DFT results

1. tetragonal bismuth oxytelluride (I4/mmm): HSE06 with spin-orbit coupling momentum-space separation Δk of the Weyl nodes nearest the Fermi energy from HSE06 0.00 Å⁻¹, log₁₀(n_e/cm⁻³) at 300 K from HSE06 18.5